Computed values

At the HSE06 level, Li_Zn in Zn3CdO4 in No. 31 (site 4b, x/a = 0.25, y/b = 0.34, z/c = 0.5) shows a transition level above valence band (0/-1) of 0.14 eV and a transition level below conduction band (0/-1) of 1.85 eV.

According to r2SCAN, Ru8La3B6 in No. 69 has a net moment of 0.00 μB/atom.

At the r2SCAN+rVV10 level, I-43m Ca4Al6O13(100) on F-43m SiC(100) shows a shortest distance across of 1.61 Å.

At the r2SCAN+rVV10 level, La2YCBi in P4/mmm shows a field gradient Vzz (La) of -36.9 ×10²¹ V/m², a field gradient's asymmetry (La) of 0.01, a quadrupole coupling size (La) of 184 MHz, a highest NQR line (La) of 39.4 MHz, a field gradient Vzz (Y) of -27.9 ×10²¹ V/m² and a field gradient's asymmetry (Y) of 0.00.

At the r2SCAN+rVV10 level, Sn2SiS4(010) surface in No. 14 (outermost layer S, subsurface S and S, from the bulk band edges) shows a surface electron affinity of 3.83 eV.

At the the study of a defect (r2SCAN+rVV10, against HSE06's band edges, with one trapped carrier's self-interaction removed) level, Sb_Te in TeSe3O in No. 1 shows a dopant's formation energy in mid-gap of 0.06 eV.

According to r2SCAN, B11 ZrAg in P4/nmm has a mean Bader charge (Ag) of -0.55 e.

At the r2SCAN level, Cu2IrSc3 in No. 164 shows a plasma frequency of 4.11 eV, a rms Fermi velocity of 4.24 ×10⁵ m/s, a resistivity times mean free path of 12.9 ×10⁻¹⁶ Ω m², a lowest plasma frequency of 3.84 eV, a highest plasma frequency of 4.24 eV and a resistivity times mean free path along best axis of 12.0 ×10⁻¹⁶ Ω m².

At the r2SCAN level, Sr6ScAlB6O18 in No. 148 shows a hole mass (in the ab plane) of 18 m_e and a hole mass (along c) of 16 m_e.

At the r2SCAN+rVV10 level, WGa11Se30(010) surface in No. 1 shows a surface energy of 0.13 J/m2.

According to r2SCAN, PdPt in No. 194 has a resistivity from phonons at 300 K (in the basal plane) of 14.03 μΩ cm, a resistivity from phonons at 300 K (along c) of 27.87 μΩ cm, an electron-phonon coupling constant λ of 0.550 and an electrons' mean free path at 300 K of 3.894 nm.

At the WC level, GaInNb6 in No. 200 shows a density of states within about 0.4 eV of the Fermi level of 1.292 states/eV per atom and an energy of mixing from Nb3In and Nb3Ga in the Pm-3n structure of 8.618 meV/atom.